{"formula": "YPd6P4", "sg": "P-6m2", "xc": "DFT (r2SCAN)", "optical dielectric constant (real part, 633 nm)": -1.5, "imaginary dielectric function ε_2(633 nm)": 13}
{"formula": "EuMn2As2", "sg": "P-3m1", "xc": "DFT (r2SCAN)", "imaginary part of the interband dielectric function at 0.5 eV": 9.5, "imaginary part of the interband dielectric function at 0.75 eV": 6.8, "imaginary part of the interband dielectric function at 1 eV": 3.9, "imaginary part of the interband dielectric function at 1.25 eV": 4.3, "imaginary part of the interband dielectric function at 1.5 eV": 4.9, "imaginary part of the interband dielectric function at 2 eV": 8.9}